First-principles data

Within PBE, Hg$_2$CdZnS$_3$Se (space group Pmm2) is found to have a cell volume V (8 atoms) of 205.8 Å³ and a volume per atom of 25.72 Å³.

Within LDA, W$_4$NbTa$_3$ (space group P4/mmm) is found to have a cell volume V of 130.0 Å³ and a number of formula units Z of 1.

Within r2SCAN, Zr2Nb2Mn3 (space group P6/mmm) is found to have a cell volume V of 122.3 Å³ and a number of formula units Z of 1.

Within r2SCAN, CsScBiH (space group P3m1) is found to have a cell volume V (Z = 1) of 139.8 Å³.

Within PBEsol, AlLaSeS (space group Pm) is found to have a cell volume V of 91.42 Å³ and a number of formula units Z of 1.

Within r²SCAN+rVV10, SrGeOSe$_2$ (space group P2$_1$2$_1$2$_1$) is found to have a cell volume V (Z = 4) of 481.0 Å³.

Within r2SCAN, PdNi$_7$Si$_8$ (space group P-1) is found to have a cell volume V (Z = 2) of 393.3 Å³.

ZnCd$_5$S$_3$Se$_3$ (space group P3m1) was studied in r2SCAN, where its cell volume V (12 atoms) equals 312.4 Å³.

Within LDA, Al2CS (space group P-4m2) is found to have a cell volume V (Z = 1) of 59.87 Å³.

Cu$_3$BaTeS$_2$ (space group Ama2) was studied in r2SCAN, where its cell volume V (28 atoms) equals 613.8 Å³.

Zn$_2$CdO$_3$ (space group Imm2) was studied in PBE+D4, where its cell volume V (12 atoms) equals 162.1 Å³.

Ga$_2$Cu$_2$Ca (space group I4/mmm) was studied in r2SCAN, where its cell volume V equals 174.7 Å³ and its number of atoms in the cell equals 10.

Within r2SCAN, Al$_2$Zn$_2$Mg (space group I4/mmm) is found to have a cell volume V of 175.3 Å³ and a number of formula units Z of 2.

CaO$_2$ (space group C2/c) was studied in r2SCAN, where its cell volume V equals 147.7 Å³, its number of formula units Z equals 4 and its volume per atom equals 12.31 Å³.

Within r²SCAN+rVV10, Tb$_2$SiCl$_2$ (space group P-3m1) is found to have a cell volume V of 130.6 Å³ and a number of formula units Z of 1.

Al$_3$In$_2$P$_4$As (space group Imm2) was studied in PET-OMAD-S (machine-learned potential), where its cell volume V equals 454.5 Å³ and its number of formula units Z equals 2.

CaPd2As4 (space group I4/mmm) was studied in HSE06, where its cell volume V (14 atoms) equals 315.3 Å³.

Fe3Ir4Ga (space group P4/mmm) was studied in r2SCAN, where its cell volume V equals 108.2 Å³ and its number of atoms in the cell equals 8.

Within r²SCAN+rVV10, Pd$_2$Hf$_2$SiGe$_3$ (space group Amm2) is found to have a cell volume V of 271.2 Å³ and a number of formula units Z of 2.

Within PBE, L12-ordered PtFe$_3$ is found to have a cell volume V of 52.50 Å³ and a number of formula units Z of 1.

Within MACE-MPA-0 (machine-learned potential), AgGdO$_2$ (space group R-3m) is found to have a cell volume V (hexagonal axes) of 212.8 Å³, a number of formula units Z of 3 and a volume per atom of 17.73 Å³.

Within r2SCAN, Sn$_2$Zn$_2$Se$_3$Te (space group Cm) is found to have a cell volume V (16 atoms) of 476.8 Å³.

Within PBEsol, AgPd$_5$ (space group P4/mmm) is found to have a cell volume V (Z = 1) of 89.23 Å³ and a volume per atom of 14.87 Å³.

CdO$_2$H$_2$ (space group Cmc2$_1$) was studied in r²SCAN+rVV10, where its cell volume V (20 atoms) equals 190.4 Å³.